At the HSE06 with spin-orbit coupling level, Bi3TeSe3 (space group #11) shows a narrowing of HSE06's band gap by spin-orbit coupling of 0.00 eV.